* ordered Hf0.5Zr0.5O2 (#7), Y(Hf)–Y(Hf), ordered alloy structure: HSE (remark: shallow levels aren't counted) lowest stable charge state -2 e
* α-quartz GeO2, point defect S(O): HSE (remark: shallow levels aren't counted) lowest stable charge state 0 e
* CaF2 (Fm-3m), Y on Ca's site next to interstitial H: HSE (remark: the host may rearrange around Y_Ca–H_i(-2); shallow levels aren't counted) lowest stable charge state -2 e
* rutile TiO2 (#136), Al(Ti)–Ga(Ti): HSE (remark: sensitive to the host's soft mode; shallow levels aren't counted) lowest stable charge state -2 e